When La3YN4 (space group No. 221) is calculated with hybrid DFT (HSE06), the computed Eg (direct) is 0.64 eV, the computed band gap with SOC is 0.48 eV and the computed direct band gap with SOC is 0.48 eV.
We ran DFT (r2SCAN) on Sr2Ca3O5 (space group P21/m) and found that its computed Eg (direct) is 3.95 eV.
When Li2RuTeO6 (space group No. 34) is calculated with hybrid DFT (HSE06), the computed Eg (direct) is 1.77 eV.
When NaMoSi2O6 (space group C2/c) is calculated with hybrid DFT (HSE06), the computed Eg (direct) is 3.79 eV.
We ran DFT (r2SCAN) on K2(N3)Cl (space group No. 127) and found that its computed Eg (direct) is 4.41 eV.
We ran hybrid DFT (HSE06) on BaZn2Sb2 (space group P-3m1) and found that its computed Eg (direct) is 0.28 eV.
We ran HSEsol on Li6InSn8Br24 (space group No. 5) and found that its computed Eg (direct) is 2.38 eV, its computed band gap with SOC is 2.35 eV, its theoretical density is 4.07 g/cm³ and its E_compound − E_competing phases is 50 meV per atom.
When U(PO4)Cl (space group No. 63) is calculated with hybrid DFT (HSE06), the computed Eg (direct) is 3.12 eV.
When SrMgCo(PO4)2 (space group No. 2) is calculated with hybrid DFT (HSE06), the computed Eg (direct) is 4.83 eV.
We ran hybrid DFT (HSE06) on BaNd2CoO5 (space group No. 71) (remark: 4f levels left out) and found that its computed Eg (direct) is 3.03 eV.
We ran r²SCAN+rVV10 on Na3AcBi2Te6 (space group C2/m) and found that its computed Eg (direct) is 2.24 eV and its computed band gap with SOC is 1.32 eV.
When BaGeTeO6 (space group No. 163) is calculated with DFT (r2SCAN), the computed Eg (direct) is 4.07 eV and the computed band gap with SOC is 3.95 eV.